Task: estimate the MACE-MPA-0 (machine-learned potential) result for CuPt-ordered GaAlAs2 (R3m).
Answer: cell volume (hexagonal axes) 282.3 Å³ and number of formula units Z 3